monoclinic ZrO2(11-1) with a cubic Na2S(110) overlayer by r2SCAN+rVV10 with HSE06 band edges -> valence offset (film less substrate) 1.38 eV, conduction offset (film less substrate) -0.23 eV
tetragonal K2CuAuBr6 (space group I4/mmm), in the K2CuAuCl6 lattice by rSCAN -> density of states within about 0.2 eV of the Fermi level 0.156 states/eV per atom
Ag2GeTe3 (space group Cc) by r2SCAN+rVV10 -> bulk modulus 35 GPa
monoclinic ZnTi2Sn2O7 (space group C2/c) by r2SCAN+rVV10 -> field gradient Vzz (Zn) 3.10 ×10²¹ V/m², field gradient's asymmetry (Zn) 0.23, quadrupole coupling size (Zn) 9.14 MHz, highest NQR line (Zn) 2.71 MHz, field gradient Vzz (Ti) 4.84 ×10²¹ V/m², field gradient's asymmetry (Ti) 0.32
CoCu4Al2 (space group I4mm) by MACE-MPA-0 (machine-learned potential) -> lowest optical phonon at the zone centre (negative if imaginary) 64.04 cm⁻¹
hexagonal La2Ir7Al12 (space group P-6) by DFT-r2SCAN -> mean Bader charge (La) 1.55 e, mean Bader charge (Ir) -3.70 e, mean Bader charge (Al) 1.90 e
tetragonal KLi2I3 (space group P-4m2) by r2SCAN+rVV10 shifted to the HSE06 gap -> refractive index at 589 nm (across c) 1.86, refractive index at 589 nm (along c) 1.87
BaLaAl2Ge2 (space group P-3m1) by DFT-r2SCAN -> plasma frequency 3.09 eV, rms Fermi velocity 4.99 ×10⁵ m/s, resistivity times mean free path 26.7 ×10⁻¹⁶ Ω m², lowest plasma frequency 2.43 eV, highest plasma frequency 3.38 eV, resistivity times mean free path along best axis 22.5 ×10⁻¹⁶ Ω m²